compound & symmetry & method & remark & Cv (T = 50 K) [J/(mol K)] & Cv (T = 100 K) [J/(mol K)] & Cv (T = 200 K) [J/(mol K)] & Cv (T = 298 K) [J/(mol K)] & Cv (T = 600 K) [J/(mol K)] & Cv (T = 1000 K) [J/(mol K)] \\
\hline
Cu3POSe3 & Cm & r²SCAN & - & 67.2 & 121.6 & 164.8 & 179.2 & 192.8 & 196.8 \\
Sc6Rh7Al16 & Fm-3m, #225 & r²SCAN & - & 116 & 339 & 568 & 647 & 702 & 716 \\
HgGa2Se2 & R-3m, #166 & r²SCAN+rVV10 & At 298 K the displacement of Hg is too large for harmonic theory to hold & 56.5 & 88.5 & 112.0 & 118.5 & 123.0 & 124.0 \\
Rb2Co3S4 & Ibam & r²SCAN & - & 74.7 & 137.7 & 191.7 & 207.9 & 220.5 & 223.2 \\
K2MgMo2O8·2H2O & P-1 & r²SCAN & - & 68 & 158 & 258 & 314 & 391 & 426 \\
Sr2NiRhO6 & I4/m, #87 & r²SCAN+U & - & 38 & 96 & 168 & 203 & 235 & 244 \\
YPSe2S2 & P-1 & r²SCAN+rVV10 & - & 41.4 & 82.8 & 118.8 & 132.6 & 144.6 & 147.6 \\
BaSnTeO6 & P312, #149 & r²SCAN & - & 35.1 & 74.7 & 133.2 & 168.3 & 207.0 & 217.8 \\